Computed values

1. vanadium(II) selenide in P63/mmc, #194: r²SCAN (remark: not the ground state) total spin moment 2.99 μB/formula unit
2. alpha-dicalcium pyrophosphate: r²SCAN total spin moment 0.00 μB/formula unit
3. Al2SiO5 in C2/c, #15: GGA-PBE total spin moment 0.00 μB/formula unit
4. yttrium iron iodide YFeI in P-3m1, #164: r2SCAN+D3(BJ) total spin moment 1.17 μB/formula unit
5. MnNi2 in I4/mmm: GGA-PBE (remark: other calculations of this phase find no net moment) total spin moment 4.54 μB/formula unit
6. lithium palladium fluoride LiPdF2 in R-3m, #166: r²SCAN total spin moment 0.00 μB/formula unit
7. intermetallic AcCuGa6 in P4/mmm, #123: r²SCAN total spin moment 0.00 μB/formula unit
8. MnPd9Au2 in P4/mmm: BEEF-vdW (remark: another spin order may be lower) total spin moment 5.68 μB/formula unit
9. bismuth fluoride BiF4 in P4/nbm, #125: r2SCAN+rVV10 total spin moment 0.00 μB/formula unit
10. zirconium iron silicide Zr3Fe2Si3 in Cmcm, #63: r²SCAN (remark: the magnetic order is undecided) total spin moment 0.00 μB/formula unit
11. Sr3LaRuZnO8 in Amm2, #38: r²SCAN (remark: other calculations of this phase find no net moment) total spin moment 3.00 μB/formula unit
12. intermetallic Sc4AlSn in P-6m2, #187: GGA-PBE total spin moment 1.35 μB/formula unit